First-principles data

| formula | space group | method | remark | result |
|---|---|---|---|---|
| SnHfGa₂Cu₂O₈ | Imm2 | SevenNet-l3i5 (machine-learned potential) | - | unit-cell volume (28 atoms) 334.5 Å³ |
| Tl2HgF6 | F-43m | r²SCAN | - | unit-cell volume 697.3 Å³; number of atoms in the cell 36 |
| B2 AlNi | Pm3̄m | r²SCAN | - | unit-cell volume (Z = 1) 23.46 Å³ |
| bct Sn | I4/mmm | r²SCAN | - | unit-cell volume (2 atoms) 54.32 Å³ |
| NiMoP₂ | Pnma | r²SCAN | - | unit-cell volume 208.6 Å³; number of atoms in the cell 16 |
| TiSnC2 | P-4m2 | PET-MAD-S 1.6 (machine-learned potential) | - | unit-cell volume 58.52 Å³; number of formula units Z 1 |
| LiIrSn2 | Fm-3m | optB86b-vdW | - | unit-cell volume 282.6 Å³; number of atoms in the cell 16 |
| Al₂NiTi | Fm3̄m | GGA-PBEsol | doubtful | unit-cell volume (16 atoms) 219.6 Å³; volume per atom 13.72 Å³ |
| Al₂Si₂O₇ | P3̄1m | r²SCAN | - | unit-cell volume 122.8 Å³; number of atoms in the cell 11 |
| Ga2O3 | R3m | r²SCAN | - | unit-cell volume (hexagonal axes) 152.8 Å³; number of atoms in the cell 15 |
| PbTaGe₂ | P4̄m2 | GGA-PBEsol | - | unit-cell volume (4 atoms) 113.3 Å³; volume per atom 28.32 Å³ |
| Zn₃Mg₃S₄Se₂ | P3m1 | HSE | - | unit-cell volume (Z = 1) 268.7 Å³ |
| calcium ferrite-type Al₂CaO₄ | - | PBE0 | - | unit-cell volume 262.6 Å³; number of atoms in the cell 28 |
| Ge₅S₄Te | R3̄m | GGA-PBEsol | - | unit-cell volume (hexagonal axes) 608.0 Å³; number of formula units Z 3 |
| Cd₂SeTe | P4/nmm | rev-vdW-DF2 | - | unit-cell volume 206.1 Å³; number of formula units Z 2 |
| InAsTe3 | P21/c | HSE | - | unit-cell volume (Z = 4) 771.6 Å³ |